the scandium tungsten oxide Sc2WO6 [P21212] was studied in r²SCAN, where its electronic permittivity by r2SCAN equals 4.85.